First-principles data

- TiPt in P21/m: r²SCAN plasma frequency 3.86 eV, rms Fermi velocity 3.79 ×10⁵ m/s, resistivity times mean free path 13.5 ×10⁻¹⁶ Ω m², lowest plasma frequency 3.20 eV, highest plasma frequency 4.68 eV, resistivity times mean free path along best axis 9.43 ×10⁻¹⁶ Ω m²
- Ba2AlNbO6 in Fm-3m: GGA-PBEsol shear modulus (Hill average) 103.8 GPa, Young's modulus (Hill average) 259.5 GPa, Poisson's ratio (Hill average) 0.250, longitudinal speed of sound in a polycrystal 6.913 km/s, transverse speed of sound in a polycrystal 3.990 km/s
- KH4Cl5 in I41/a: r²SCAN r2SCAN gap without the coupling 6.34 eV
- UCoP2 in P4/nmm: r²SCAN sizes of spin moments (with spin-orbit coupling, U) 1.87 μB, sizes of spin moments (with spin-orbit coupling, Co) 0.35 μB, net spin moment (with spin-orbit coupling) 2.51 μB per formula unit
- Bi(NO<sub>3</sub>)(SeO<sub>3</sub>) in C2/c, monoclinic: r²SCAN+rVV10 shifted to the HSE06 gap onset of direct absorption at 1 per μm 4.61 eV, calculated onset above band gap 0.15 eV, onset of direct absorption at 10 per μm 5.18 eV, direct absorption at 589 nm 0.00 per μm, efficiency of an ideal solar cell 0.5 μm thick by direct absorption 0.0 %
- YSI in Pmmn, orthorhombic: r²SCAN+rVV10 hole mass (along c) 0.74 m_e, hole mass (along a) 1.2 m_e, hole mass (along b) 1.3 m_e
- wurtzite AlN in P63mc, (11-20) surface: r²SCAN+rVV10 surface energy 2.7 J/m²
- GaNpBr4 in Imma: r²SCAN+rVV10 shifted to the HSE06 gap refractive index at 589 nm (along a) 2.07, refractive index at 589 nm (along b) 1.93, refractive index at 589 nm (along c) 1.99
- Ta–Ti–Ni metallic glass (48 at.% Ta, 31 at.% Ti and 21 at.% Ni): r²SCAN (remark: a learned potential made the glass) density 11.582 g/cm³, mean coordination 12.54, mean bond length 2.864 Å, formation energy -0.007 eV/atom
- In<sub>2</sub>Ga<sub>3</sub>BAs<sub>6</sub> in Pmm2, orthorhombic: PET-MAD-S 1.6 (machine-learned potential) lowest optical phonon at the zone centre (negative if imaginary) 41.69 cm⁻¹
- KCu<sub>2</sub>NbS<sub>4</sub> in Ama2, orthorhombic: r²SCAN mean Bader charge (K) 0.88 e, mean Bader charge (Cu) 0.48 e, mean Bader charge (Nb) 1.78 e, mean Bader charge (S) -0.90 e
- TiIr<sub>3</sub>Al<sub>2</sub> in P-3m1, trigonal: r²SCAN chroma C* 2, lightness L* 72, redness a* 2, yellowness b* -1, least plasma energy over polarisations 1.31 eV, ratio of the second-greatest to the greatest of the three principal plasma energies 0.96
- Mg<sub>4</sub>Ag<sub>5</sub> in P6<sub>3</sub>/mcm, hexagonal: r²SCAN colour CIELAB (L*) 91, colour CIELAB (a*) -2, colour CIELAB (b*) 2, colour CIELAB (C*) 3
- Ba<sub>10</sub>Al<sub>3</sub>Ge<sub>7</sub> in P6<sub>3</sub>/mcm, hexagonal: r²SCAN resistivity times mean free path along worst axis 203 ×10⁻¹⁶ Ω m², spin polarisation of current 50 %
- Ga<sub>2</sub>Te<sub>2</sub>S in Cc, monoclinic: r²SCAN+rVV10 shifted to the HSE06 gap calculated onset above band gap 0.30 eV, onset of direct absorption at 10 per μm 2.92 eV, direct absorption at 589 nm 0.00 per μm, efficiency of an ideal solar cell 0.5 μm thick by direct absorption 11.3 %
- NiPd<sub>2</sub>O<sub>3</sub> in R-3m, rhombohedral: r²SCAN+U largest atomic moment 1.37 μB, magnetisation 0.02 T, size of the spin polarisation at Fermi level 56 %, lead of parallel spins over the best other order 33 meV per magnetic atom
- Ba<sub>8</sub>Sb<sub>4</sub>H<sub>2</sub>O in I4/mmm, tetragonal: r²SCAN+rVV10 electron density of states mass 0.34 m_e, effective density of conduction states at 300 K 4.9e+18 per cm³, distance to the next conduction band 0.12 eV, hole mass 0.46 m_e, hole density of states mass 1.1 m_e, effective density of valence states at 300 K 2.8e+19 per cm³
- CaIrZnAl in Amm2, orthorhombic: r²SCAN states at the Fermi level per eV per atom of its element (Ca 3d) 0.27, states at the Fermi level per eV per atom of its element (Ir 5d) 0.33, states at the Fermi level per eV per atom of its element (Zn 3d) 0.011, states at the Fermi level per eV per atom of its element (Al 3p) 0.50
- In3AlP3Sb in R3m, on the lattice of In3AlAs3Sb: GGA-PBEsol lowest optical phonon at the zone centre (negative if imaginary) 36.14 cm⁻¹
- SrCaHgAs<sub>2</sub> in Cmc2<sub>1</sub>, orthorhombic, (100) surface plane, 8.7 Å thin film: r²SCAN surface energy 0.9 J/m²
- GeSiO<sub>4</sub> in P222<sub>1</sub>, orthorhombic: r²SCAN+rVV10 calculated smallest direct gap 5.283 eV
- NaPbB<sub>5</sub>O<sub>9</sub> in P2<sub>1</sub>/c, monoclinic: r²SCAN bulk modulus 36 GPa
- ZrSn<sub>2</sub>O<sub>6</sub> in P-31m, trigonal, T/K = 300: r²SCAN frequency below which heat is carried in 100 nm grains (50%) 108 cm-1, frequency below which heat is carried in 100 nm grains (90%) 275 cm-1
- ZrTiO4 in I41md, (110) surface, 7.1 Å film: MACE-MPA-0 (machine-learned potential) surface energy 0.8 J/m²
- Ca<sub>2</sub>PaS<sub>4</sub> in Pbam, orthorhombic: HSE calculated band gap 2.1 eV
- spinel Y<sub>2</sub>ZnSe<sub>4</sub>: r²SCAN+rVV10 energy above hull 47 meV/atom, cohesive energy 4.78 eV/atom, density 5.00 g/cm³
- CaC<sub>7</sub> in Cmmm, orthorhombic: r²SCAN net moment 0.0 μB per atom
- GeIr<sub>2</sub>O<sub>5</sub> in Pm, monoclinic: r²SCAN density 10.40 g/cm³, energy above competing phases 100 meV/atom, cohesive energy 5.16 eV/atom, states at Fermi level 0.35 per eV per atom
- huntite-type YSc<sub>3</sub>(BO<sub>3</sub>)<sub>4</sub>: r²SCAN energy of formation -3.3 eV per atom
- VWIrPt in Pmmm: r²SCAN permittivity at 633 nm (ε1) 7.9, permittivity at 633 nm (ε2) 37
- Bi<sub>2</sub>O<sub>2</sub>BrI in P4mm, tetragonal, two-dimensional (2D) nanosheet, 2-layer stack: r²SCAN+D3(BJ) cleavage energy 0.3 J/m²
- C49 zirconium disilicide: r²SCAN energy of formation -0.7 eV per atom [experiment: formation enthalpy -159 kJ/mol (C49, 298 K)]